First-principles data

Task: estimate the DFT (r2SCAN) result for monoclinic Ba$_{2}$O$_{6}$TeZn (space group C2/m).
Answer: total spin moment 0.00 μB per formula unit

Q: What does DFT-PBEsol give for hexagonal Co$_{3}$Pd (space group P6$_{3}$/mmc)?
A: The net moment per formula unit is 5.54 μB.

Q: What does DFT (r2SCAN) give for tetragonal Fe$_{2}$GeSiY (space group I4mm) (remark: doubtful: it relaxed to a cell whose proportions differ from the given one's by over 8%)?
A: The magnetic moment per formula unit is 5.12 μB.

Task: estimate the DFT-PBEsol result for ZrTaC2 (space group R-3m).
Answer: total magnetic moment 0.00 μB per formula unit

Q: What does DFT-PBEsol give for orthorhombic CuRh (space group Pmma) (remark: another spin order may be lower)?
A: The magnetic moment is 0.70 μB/formula unit.

Q: What does DFT (r2SCAN) give for hexagonal La$_{3}$Lu$_{3}$MoSb$_{2}$ (space group P-62m) (remark: the magnetic order is undecided)?
A: The total spin moment is 0.00 μB/formula unit.

Q: What does DFT (r2SCAN) give for orthorhombic CsO$_{7}$V$_{2}$Y (space group Pmc2$_{1}$)?
A: The total spin moment per formula unit is 0.00 μB.

Task: estimate the DFT (r2SCAN) result for monoclinic BaCu$_{7}$K$_{3}$S$_{6}$ (space group C2/m).
Answer: net magnetic moment 0.00 μB/formula unit

Q: What does DFT (r2SCAN) give for tetragonal Al$_{2}$Co$_{2}$Ir$_{2}$MnZr (space group P-4m2)?
A: The total spin moment per formula unit is 5.02 μB.

Q: What does DFT (LDA) give for cubic CoCu (space group Pm-3m) (remark: another spin order may be lower)?
A: The magnetic moment per formula unit is 1.41 μB.

Task: estimate the r2SCAN+U result for monoclinic F$_{6}$Na$_{2}$U (space group C2/m) (remark: the magnetic order is undecided).
Answer: magnetic moment per formula unit 2.00 μB

Q: What does r2SCAN+rVV10 give for hexagonal AcCdIn (space group P6$_{3}$mc)?
A: The magnetic moment is 0.00 μB per formula unit.

Q: What does PBEsol+SOC give for tetragonal CaO$_{4}$Os (space group I4$_{1}$/a)?
A: The net magnetic moment is 0.00 μB per formula unit.

Q: What does hybrid DFT (HSE06) give for orthorhombic As$_{2}$CoLaNi (space group F222) (remark: another spin order may be lower)?
A: The magnetic moment is 1.92 μB/formula unit.

Task: estimate the DFT (r2SCAN) result for hexagonal Al$_{3}$PtRu$_{2}$Th$_{3}$ (space group P-62m).
Answer: total magnetic moment 0.00 μB/formula unit

Task: estimate the DFT (r2SCAN) result for orthorhombic BaGaN$_{3}$TaTh (space group Cmcm).
Answer: net magnetic moment 0.00 μB per formula unit